[r2SCAN with HSE06 band edges] KBOF2 [P21/c], Ba on K's site, site 4e at 0.35 0.72 0.85 (remark: further charges may be stable): E_ZPL (hole capture, initial charge 0) = 6.61 eV, lattice relaxation energy for hole capture by the 0 charge state = 1.09 eV, average vibrational quantum for hole capture by a center of charge 0 = 67 meV, classical barrier for nonradiative hole capture in charge state 0 = 7.02 eV, emission peak energy for radiative hole capture in charge state 0 = 5.52 eV, PL band width W(300 K) for hole capture by the 0 state = 0.68 eV
[r²SCAN] Sc3GeN [Pm-3m]: reflectance dip wavelength = 580 nm, R_min at the reflectivity dip = 27 %
[r2SCAN+rVV10] Cs6YS4 [P63mc, #186]: electron population outside the atomic regions per formula unit = 0.18
[r2SCAN+rVV10] SrYAgTe3 [Cmcm]: EFG V_zz (Y) = 2.05 ×10²¹ V/m², electric field gradient asymmetry η at the yttrium nucleus = 0.63